CuZn3O4 [Pc] was studied in r2SCAN+U+rVV10, where its unit cell volume equals 185.8 Å³ and its number of atoms in the cell equals 16. Sr2ZrRuO6 [C2/m] was studied in MACE-MPA-0 (machine-learned potential), where its unit cell volume (Z = 2) equals 269.6 Å³. hcp Ag was studied in DFT (r2SCAN), where its conventional cell volume (2 atoms) equals 34.64 Å³. Within DFT (r2SCAN), Cu2InGaSe2Te2 [C2] is found to have a conventional cell volume (16 atoms) of 415.1 Å³ and a volume per atom of 25.95 Å³. La5TiSe4 [I4/m] was studied in DFT (r2SCAN), where its unit cell volume equals 594.7 Å³, its number of atoms in the cell equals 20 and its volume per atom equals 29.73 Å³. Within DFT (PBEsol), TiAl2 [P6422] is found to have a unit cell volume of 148.4 Å³ and a number of atoms in the cell of 9. CdW2S7 [C2] was studied in r2SCAN+rVV10, where its volume of the conventional unit cell (20 atoms) equals 575.2 Å³. Within r2SCAN+rVV10, Yb(H2PO2)3 [C2/m] is found to have a unit-cell volume (64 atoms) of 777.0 Å³. Within DFT (r2SCAN), Pt3Ge [I4/mcm] is found to have a conventional cell volume (Z = 4) of 244.3 Å³. Ba2CN2I2 [C2/m] was studied in DFT (PBEsol), where its cell volume V (Z = 2) equals 403.7 Å³. Within DFT (PBEsol), Rb2AgRhF6 [Fm-3m] is found to have a unit cell volume of 641.5 Å³, a number of atoms in the cell of 40 and a volume per atom of 16.04 Å³. Within DFT-LDA, CsCu7Sn8 [P-3m1] is found to have a unit cell volume of 329.6 Å³, a number of formula units Z of 1 and a volume per atom of 20.60 Å³. Cs2U2O7 [C2/m] was studied in DFT (PBEsol), where its unit-cell volume equals 429.2 Å³ and its number of formula units Z equals 2. β-CoAl was studied in PBE0, where its unit cell volume (Z = 1) equals 23.72 Å³. cubic Laves phase Pt2La was studied in DFT (r2SCAN), where its unit-cell volume (Z = 8) equals 478.6 Å³. Within DFT (r2SCAN), CaPtCuAl5 [Imm2] is found to have a conventional cell volume (Z = 2) of 283.0 Å³. Within DFT (r2SCAN), CeAc2CuS5 [Cmc21] is found to have a volume of the unit cell (36 atoms) of 877.3 Å³ and a volume per atom of 24.37 Å³. Within DFT-LDA, AuCuAl2 [P2/m] is found to have a unit cell volume (Z = 1) of 58.13 Å³. Within PBE+D3(BJ), ordered In0.5Ga0.5Se [Cm] is found to have a volume of the conventional unit cell of 641.5 Å³ and a number of atoms in the cell of 24. BiTiO3 [R-3c] was studied in DFT (PBEsol), where its unit-cell volume (hexagonal axes) equals 357.2 Å³, its number of atoms in the cell equals 30 and its volume per atom equals 11.91 Å³. TiTaMo2 [Pmmm] was studied in DFT-LDA, where its unit cell volume (4 atoms) equals 61.87 Å³. Cs2Ga2As2O [C2/m] was studied in DFT (PBEsol), where its conventional cell volume (14 atoms) equals 361.8 Å³ and its volume per atom equals 25.84 Å³. SnPb3Se2Te2 [Fmm2] was studied in optB86b-vdW, where its cell volume equals 1016 Å³ and its number of atoms in the cell equals 32. Within r2SCAN0, calcite-type GaBO3 [R-3c] is found to have a cell volume V (hexagonal axes) of 251.7 Å³ and a number of formula units Z of 6. CaCdO2 [R-3m] was studied in vdW-DF-cx, where its unit-cell volume (hexagonal axes) equals 160.2 Å³ and its number of formula units Z equals 3. Os2B3 [P63/mmc] was studied in r2SCAN+rVV10, where its cell volume (10 atoms) equals 95.11 Å³ and its volume per atom equals 9.511 Å³. BaRhCd2F [I4/mmm] was studied in DFT (r2SCAN), where its unit-cell volume (20 atoms) equals 474.4 Å³. Li2VSe2 [P-4m2] was studied in PET-OMat-S (machine-learned potential), where its unit cell volume equals 107.1 Å³ and its number of atoms in the cell equals 5. NbFe2Rh3 [P-3m1] was studied in DFT (r2SCAN), where its cell volume V (24 atoms) equals 334.8 Å³ and its volume per atom equals 13.95 Å³. Ca6Si2O [Fm-3m] was studied in DFT (r2SCAN), where its cell volume (Z = 4) equals 872.4 Å³. Within DFT (PBEsol), Ti2V2CN3 [Pm] is found to have a volume of the conventional unit cell of 71.80 Å³ and a number of formula units Z of 1. Within r2SCAN+rVV10, VIrSi [Pnma] is found to have a unit cell volume (Z = 4) of 167.2 Å³.